Computed values

We ran r²SCAN on Ti4CuZn (space group P4/mmm, #123) and found that its mean Bader basin volume (Ti) is 13.4 Å³, its mean Bader basin volume (Cu) is 18.3 Å³ and its mean Bader basin volume (Zn) is 19.3 Å³.
We ran r²SCAN+rVV10 on C13H13ClN4O (space group P-1, #2) and found that its mean Bader basin volume (C) is 9.2 Å³, its mean Bader basin volume (H) is 5.8 Å³, its mean Bader basin volume (O) is 17.8 Å³, its mean Bader basin volume (N) is 14.1 Å³ and its mean Bader basin volume (Cl) is 28.2 Å³.